DFT results

AgSbSn [#166] / PET-OMat-S (machine-learned potential) (remark: doubtful: it relaxed to a cell whose proportions differ from the given one's by over 8%) / conventional cell volume (hexagonal axes, Z = 6) 480.3 Å³
La4CoSn8 [#25] / r2SCAN / conventional cell volume 368.6 Å³ / number of formula units Z 1 / volume per atom 28.35 Å³